Calculated properties

Q: What does r²SCAN give for S in an interstitial position in Pd4Au3 (Immm, No. 71)?
A: The interstitial sulfur binding energy is -0.74 eV, the partial atomic volume of a single added S atom is 21.3 Å3 and the change in total magnetic moment of the cell on adding one S atom is 0.00 Bohr magnetons.